First-principles data

We ran PBEsol on La6SbBi3As2 (space group C2) and found that its cell volume V (Z = 2) is 782.7 Å³.